Simulation summary

SrRhCuZn (R3m) | DFT-r2SCAN | Re εr at 633 nm wavelength -3.0 | ε″(633 nm) 14
AgMn2Cl6 (P-31m) | r2SCAN+U | Re εr at 633 nm wavelength 2.4 | ε″(633 nm) 0.66
La2Pt4GeP3 (P-4m2) | DFT-r2SCAN | Re εr at 633 nm wavelength 5.6 | ε″(633 nm) 14
Ca2PdCuSb2 (P-6m2) | DFT-r2SCAN | Re εr at 633 nm wavelength 5.5 | ε″(633 nm) 13
Mg3Au4Ga2 (C2/m) | DFT-r2SCAN | Re εr at 633 nm wavelength -14 | ε″(633 nm) 13
ScAg4In (P6/mmm) | DFT-r2SCAN | Re εr at 633 nm wavelength -6.7 | ε″(633 nm) 7.9
Co3ZnAl4 (P4/mmm) | DFT-r2SCAN | Re εr at 633 nm wavelength 2.6 | ε″(633 nm) 19
BaIrCuZn (R3m) | DFT-r2SCAN | Re εr at 633 nm wavelength -1.2 | ε″(633 nm) 15
Au3Sb2 (P-3m1) | DFT-r2SCAN | Re εr at 633 nm wavelength -22 | ε″(633 nm) 32
CrCoRh2 (I4/mmm) | DFT-r2SCAN | Re εr at 633 nm wavelength -13 | ε″(633 nm) 32
Hf3Zr2Pt2 (C2/m) | DFT-r2SCAN | Re εr at 633 nm wavelength -0.66 | ε″(633 nm) 22
Ti2WSn (P4/mmm) | DFT-r2SCAN | Re εr at 633 nm wavelength 5.4 | ε″(633 nm) 28